First-principles data

SrMnRuAs₂ in P4/nmm was studied in r2SCAN, where its volume of the unit cell equals 210.1 Å³, its number of atoms in the cell equals 10 and its volume per atom equals 21.01 Å³. CsAlS₂ in C2/c was studied in PBEsol, where its volume of the conventional unit cell (Z = 4) equals 480.6 Å³ and its volume per atom equals 30.04 Å³. Within HSE06, Zr₂CoNi₃Ge₃ in Amm2 is found to have a cell volume of 253.0 Å³ and a number of formula units Z of 2. Cd₅Hg₂Se₇ in R3m was studied in PBEsol, where its cell volume (hexagonal axes) equals 1195 Å³ and its number of atoms in the cell equals 42. La₅CuBi₃ in P6₃/mcm was studied in r2SCAN+rVV10, where its unit-cell volume (18 atoms) equals 559.6 Å³. Within PET-OMAD-S (machine-learned potential), ZrMoN2 in P-6m2 is found to have a volume of the unit cell of 43.32 Å³ and a number of atoms in the cell of 4. WAgNi₄ in F4̄3m was studied in EAM (force field), where its unit cell volume equals 308.9 Å³ and its number of atoms in the cell equals 24. Within r2SCAN, BeH2 in P-4m2 is found to have a cell volume of 24.27 Å³ and a number of atoms in the cell of 3.